[r²SCAN] Au2Cu4Y3 [C2/m, No. 12]: R at λ = 450 nm = 39 %, R at λ = 550 nm = 70 %, R at λ = 633 nm = 75 %, R at λ = 650 nm = 76 %
[r²SCAN] La8Co2In [C2/m] (remark: metallic, and in good metals electrons carry most of the heat): B/G = 2.70, compressional wave velocity = 2.71 km/s, transverse sound velocity = 1.35 km/s, mean acoustic wave velocity = 1.51 km/s, Debye temperature = 145 K, κL,min = 0.31 W/(m K)
[r2SCAN+rVV10] RbCuZrTeSe2 [Cmcm]: convex hull distance ΔE_hull = 18 meV/atom, atomization energy per atom = 4.33 eV atom⁻¹, D_calc = 5.28 g cm⁻³, spin-orbit-corrected formation energy per atom = -1.181 eV atom⁻¹
[HSE] Sc6O [P-31m], at 1 GPa: atomic volume = 20.8 Å³ per atom
[r2SCAN+rVV10 with HSE06 band edges] TiO2(100) (P42/mnm)/HfO2(111) (Fm-3m) heterostructure: ΔEv (TiO2 relative to HfO2) = 0.214 eV, ΔEc (TiO2 relative to HfO2) = -1.84 eV
[r²SCAN] Cu3Er2RbS5 [Cmcm, No. 63]: rms vibrational amplitude of Cu in the a direction at 298 K = 0.109 Å, rms displacement of Cu along the b axis at 298 K = 0.122 Å, root mean square atomic displacement (Cu, ∥ c, 298 K) = 0.177 Å, rms vibrational amplitude of S in the a direction at 298 K = 0.085 Å, rms displacement of S along the b axis at 298 K = 0.087 Å, root mean square atomic displacement (S, ∥ c, 298 K) = 0.089 Å
[r²SCAN] FeTm2C4 [Ibam, No. 72]: G = 74.9 GPa, Young's modulus of elasticity = 195 GPa, Poisson coefficient = 0.30, D_calc = 8.55 g cm⁻³, bulk modulus B = 160 GPa, universal elastic anisotropy index = 1.1
[r²SCAN] Ga6InZn6 [Immm, No. 71]: electric field gradient Vzz at In = 7.08 ×10²¹ V/m², EFG asymmetry parameter η at the In site = 0.15, In quadrupolar coupling constant CQ (absolute value) = 132 MHz, highest In NQR frequency = 22.0 MHz
[r2SCAN+rVV10] In3K2CsCl6 [C2/m, No. 12]: average electron effective mass = 0.62 m₀
[r2SCAN+rVV10] amorphous C48Si39N13 at 2.506 g/cm³ (remark: a learned potential made the glass): cell pressure = -5.2 GPa
[r2SCAN+rVV10] Tb2Na3SbTe6 [C2/m, No. 12]: minimum Sb–Te interatomic distance = 3.06 Å, minimum Tb–Te interatomic distance = 3.09 Å, minimum Na–Te interatomic distance = 3.19 Å
[r²SCAN] In4Pd15Mg [P4/mmm, No. 123]: worst-axis ρ0λ = 17.0 ×10⁻¹⁶ Ω m²